monoclinic Y3Ba2Te6 [C2/m]; r²SCAN+rVV10; centroid of the occupied Te 5p PDOS (E_F = 0) -3.57 eV